{"formula": "tetragonal U2PtC2", "sg": "I4/mmm", "xc": "HSE", "remark": "doubtful", "volume [Å³ per atom]": 16.3}
{"formula": "amorphous LaAlO3", "case": "P incorporated on the Al site, mean over sites", "xc": "r²SCAN", "remark": "the same calculation in HSE06 failed its lab check; a learned potential made the glass", "transition level above valence band (+2/+1) [eV]": 3.77, "transition level above valence band (+1/0) [eV]": 1.89, "transition level above valence band (0/-1) [eV]": 4.03, "transition level above valence band (+2/0) [eV]": 2.83}
{"formula": "monoclinic barium diselenite (BaSe2O5)", "sg": "P21/c", "case": "neutral O vacancy, site 4e at 0.12 0.04 0.16, O-rich", "xc": "r²SCAN", "unrelaxed formation energy [eV]": 2.51, "change of net moment [μB]": 0.0}
{"formula": "monoclinic Tl2SiS3", "sg": "C2/m", "xc": "HSE", "theoretical band gap [eV]": 2.50, "expt.": "Tl2SiS3 (P-1): band gap = 2.6 eV"}
{"formula": "Ca4RuO6", "sg": "R-3c", "xc": "r²SCAN", "net magnetic moment [μB per atom]": 0.00}
{"formula": "Bi3ScS6", "sg": "R-3", "xc": "r2SCAN+rVV10", "nearest neighbours (Sc–S) [Å]": 2.57, "nearest neighbours (Bi–S) [Å]": 2.67}
{"formula": "Cs2FeMoS4", "sg": "Fddd", "xc": "r2SCAN+rVV10", "energy above hull [meV/atom]": 15, "cohesive energy [eV/atom]": 4.21, "density [g/cm³]": 3.85}
{"formula": "monoclinic TaNbO4", "sg": "P21", "xc": "r²SCAN", "density [g/cm³]": 8.00, "energy above competing phases [meV/atom]": 47, "cohesive energy [eV/atom]": 7.13}
{"formula": "BaSr2AlO4F", "sg": "I4/mcm", "case": "F vacancy", "xc": "DD-RSH-CAM", "transition level above valence band (+1/0) [eV]": 4.33, "transition level below conduction band (+1/0) [eV]": 3.53, "transition level above valence band (0/-1) [eV]": 5.92, "transition level below conduction band (0/-1) [eV]": 1.94}
{"formula": "LiAg5F8", "sg": "C2", "xc": "HSE", "sizes of the largest moments within atomic spheres (Ag) [μB]": 0.57, "sizes of the largest moments within atomic spheres (F) [μB]": 0.11}
{"formula": "BaF2", "sg": "P63/mmc", "xc": "GGA-PBEsol", "theoretical band gap [eV]": 5.96, "expt.": "BaF2 (Fm-3m): band gap = 10.59 eV"}
{"formula": "orthorhombic TbRhAs", "sg": "Pnma", "xc": "r²SCAN", "remark": "another defect is cheaper", "energy of the cheapest swap of two unlike atoms [eV]": 2.57}
{"formula": "tetragonal Sr2CoScAsO3", "sg": "P4/nmm", "xc": "r²SCAN", "log moment slope with log volume": 0.69, "hydrostatic bulk modulus [GPa]": 98.7}
{"formula": "rhombohedral aluminum arsenite (AlAsO3)", "sg": "R-3", "xc": "HSE", "theoretical layer band gap [eV]": 6.01}
{"formula": "NH4AgWS4", "sg": "I-4", "xc": "r2SCAN+rVV10", "remark": "has imaginary modes", "most imaginary phonon frequency [cm-1]": -163, "highest phonon frequency [cm-1]": 3376, "highest longitudinal phonon frequency at gamma [cm-1]": 3376}
{"formula": "Ti6SnSb2", "case": "(10-10) film, about 12 Å thick (on the ordered crystal's own axes), with Hf for the outermost Ti", "xc": "r²SCAN", "remark": "doubtful: the cells may be in different spin or electronic states, so their differences needn't come from the stated change", "work function [eV]": 3.69}
{"formula": "manganese metasilicate clinopyroxene", "xc": "r2SCAN+U", "rms displacement at 298 K (O, a) [Å]": 0.084, "rms displacement at 298 K (O, b) [Å]": 0.100, "rms displacement at 298 K (O, c) [Å]": 0.086}
{"formula": "rhombohedral B2PSb", "sg": "R3m", "xc": "HSE", "theoretical smallest direct gap [eV]": 2.284}
{"formula": "rhombohedral Cs2CaCu3F12", "sg": "R-3m", "xc": "r²SCAN", "spin polarisation of current [%]": -62}
{"formula": "monoclinic Ca2Au", "sg": "C2/m", "xc": "r²SCAN", "absorption of a small sphere in water (400 to 700 nm) [μm²/μm³]": 61, "absorption of a small sphere in water (700 to 1350 nm) [μm²/μm³]": 5.2}
{"formula": "PbCrAsO6", "sg": "P312", "xc": "HSE", "sizes of the largest moments within atomic spheres (Cr) [μB]": 1.08}
{"formula": "tetragonal TaIr2Cu", "sg": "I4/mmm", "case": "+1.6% biaxial strain in the (001) plane, other dimensions held", "xc": "r²SCAN", "remark": "without LO-TO splitting", "highest zone-center phonon frequency [cm⁻¹]": 190}
{"formula": "H2TeO4", "sg": "Pc", "xc": "r2SCAN+rVV10", "hole mass (along b) [m_e]": 1.6, "hole mass (at 20° from c) [m_e]": 3.6, "hole mass (at 20° from the normal to the bc plane) [m_e]": 4.0}
{"formula": "rhombohedral PbGeF6", "sg": "R-3", "xc": "r²SCAN", "formation energy [eV per atom]": -2.67}
{"formula": "monoclinic C13H14CdCl2N2", "sg": "P2/c", "xc": "r2SCAN+rVV10 shifted to the HSE06 gap", "refractive index at long wavelengths": 1.83, "electronic permittivity": 3.36, "refractive index at 589 nm": 1.88, "birefringence at long wavelengths": 0.110, "birefringence at 589 nm": 0.122, "Abbe number": 22}
{"formula": "hexagonal Ca3Mg3Zn2", "sg": "P-62m", "xc": "r²SCAN", "theoretical band gap [eV]": 0.00}
{"formula": "NaTi3W2N6", "sg": "R-3m", "xc": "r²SCAN", "volume [Å³ per atom]": 10.0}
{"formula": "tetragonal TaAgAu", "sg": "P4/nmm", "xc": "r²SCAN", "bulk modulus [GPa]": 154}
{"formula": "trigonal Sc2CF2", "sg": "P-3m1", "case": "C on the F site, in the growth that favours it most", "xc": "r2SCAN+rVV10 with HSE06 band edges", "remark": "further charges may be stable", "formation energy with Fermi level in mid gap [eV]": 2.18}
{"formula": "orthorhombic LaAuGa2Al", "sg": "Imm2", "xc": "r²SCAN", "states at Fermi level with spin-orbit coupling [per eV per atom]": 0.24}
{"formula": "4H-silicon carbide", "xc": "r2SCAN+SOC", "valence spin splitting [meV]": 0.00, "conduction spin splitting [meV]": 0.00}
{"formula": "2H-niobium disulfide", "case": "started as trigonal prismatic (2H)", "xc": "HSE06+D3(BJ)", "formation energy [eV per atom]": -1.25, "expt.": "NbS2 (phase not stated): formation enthalpy = -356 kJ/mol, or -1.23 eV/atom (298.15 K)"}